Calculated properties

At the r²SCAN level, As1 O8 Sc2 V1 (No. 119) (600 K) shows a frequency below which heat is carried (50%) of 105 cm-1 and a frequency below which heat is carried (90%) of 330 cm-1.
At the r²SCAN level, Ge5 Pt3 Sm2 (No. 72) shows a shear modulus of 44 GPa.